- As1 Cl1 Se1 (space group P6$_3$mc, hexagonal), atomically thin sheet, 2-layer slab: r2SCAN+D3(BJ) cleavage energy 0.39 J/m²
- Sc3SiC3 (space group Cmcm): r²SCAN plasma frequency 2.53 eV, rms Fermi velocity 3.61 ×10⁵ m/s, resistivity times mean free path 28.1 ×10⁻¹⁶ Ω m², lowest plasma frequency 1.52 eV, highest plasma frequency 3.72 eV, resistivity times mean free path along best axis 13.2 ×10⁻¹⁶ Ω m²
- Ag1 F12 Fr2 Ga3 (space group R$\bar{3}$m, rhombohedral): r²SCAN quadrupole coupling size (Ga) 34.3 MHz, highest NQR line (Ga) 17.2 MHz
- Al9 Ca1 Fe2 (space group P6/mmm, hexagonal): r²SCAN mean Bader basin volume (Ca) 15.9 Å³, mean Bader basin volume (Fe) 33.6 Å³, mean Bader basin volume (Al) 13.6 Å³
- Be15 Ge15 P32 Tl2 (space group P$\bar{4}$, tetragonal): r2SCANh formation energy -0.30 eV per atom
- Br1 H1 Se1 U1 (space group R3m, rhombohedral): r2SCAN+rVV10 magnetisation 0.26 T
- alpha-quartz GeO$_2$, substitutional aluminum impurity at the germanium site: HSE06 emission width at 300 K (electron capture at charge 0) 0.76 eV
- cubic YN(100) on trigonal TiS$_2$(0001): r2SCAN+rVV10 with HSE06 band edges valence offset (film less substrate) -0.18 eV, conduction offset (film less substrate) 0.27 eV
- F1 Ge1 Sr1 (space group R$\bar{3}$m, rhombohedral): GGA-PBEsol (remark: without LO-TO splitting) highest zone-center phonon frequency 273 cm⁻¹
- Sc3Zr2NbN6 (space group C2/m): r²SCAN colour CIELAB (L*) 82, colour CIELAB (a*) 3, colour CIELAB (b*) 52, colour CIELAB (C*) 52
- Cs1 F6 Ga1 Hg1 (space group P312, trigonal): r²SCAN mean electron effective mass 0.79 electron masses
- N4 Nb1 Ru1 Ti2 (space group P3m1, trigonal): PET-MAD-S 1.6 (machine-learned potential) lowest optical phonon at the zone centre (negative if imaginary) 130.6 cm⁻¹
- Al2 Li2 S3 Se1 (space group C2, monoclinic): r²SCAN bulk over shear modulus 2.01, longitudinal sound speed 5.64 km/s, transverse sound speed 3.09 km/s, mean sound speed 3.44 km/s, Debye temperature 374 K, minimum lattice thermal conductivity 0.87 W/(m K)
- LaSc2Co (space group P4/mmm): r²SCAN nearest neighbours (Sc–Co) 2.74 Å, nearest neighbours (La–La) 3.25 Å
- tetragonal CaTiO$_3$ perovskite, (100)-oriented surface: r²SCAN surface ionization energy 6.55 eV
- Pd1 S4 Se2 V2 (space group C2/m, monoclinic): r2SCAN+rVV10 net magnetic moment 0.00 μB per atom